Calculated properties

MgZn3S2Te2 in R3m
functional: LDA
unit cell volume (hexagonal axes): 570.0 Å³
number of atoms in the cell: 24

Cs2HgSe in Fm-3m
functional: PET-OMAD-S+D3(BJ) (machine-learned potential)
unit cell volume: 555.8 Å³
number of atoms in the cell: 16

NbSnPt2S8 in C2/m
functional: r2SCAN+rVV10
unit cell volume (Z = 2): 488.0 Å³

BaPdMoO6 in P312
functional: r2SCAN
unit cell volume (Z = 1): 136.1 Å³
volume per atom: 15.12 Å³

CdHgZnTe3 in Cm
functional: PBE
unit cell volume (Z = 2): 409.0 Å³

Nb2Pt in P4/nmm
functional: r2SCAN
unit cell volume (6 atoms): 103.4 Å³

Si3CN4 in Pm
functional: r2SCAN+D3(BJ)
unit cell volume: 84.17 Å³
number of atoms in the cell: 8
volume per atom: 10.52 Å³

TaNbWMo in F-43m
functional: PBEsol
unit cell volume (16 atoms): 262.6 Å³

PdIn2 in Fm-3m
functional: r2SCAN
unit cell volume (12 atoms): 261.4 Å³
volume per atom: 21.78 Å³

MoIrCu4 in F-43m
functional: PET-OMAD-S (machine-learned potential)
unit cell volume: 292.0 Å³
number of atoms in the cell: 24

HgAu2Se2 in Cmce
functional: r2SCAN
unit cell volume: 549.2 Å³
number of atoms in the cell: 20

La2ScAlO6 in P4/mmm
functional: LDA
unit cell volume (Z = 1): 116.0 Å³

Nb2W in I4/mmm
functional: r2SCAN
unit cell volume (6 atoms): 103.3 Å³

P2O2Se in I4/mmm
functional: MACE-MPA-0 (machine-learned potential)
unit cell volume: 141.2 Å³
number of atoms in the cell: 10

Au4BSi in C2/m
functional: r2SCAN
unit cell volume: 207.5 Å³
number of formula units Z: 2

Nb2ReRh in Fm-3m
functional: r2SCAN
unit cell volume (Z = 4): 258.6 Å³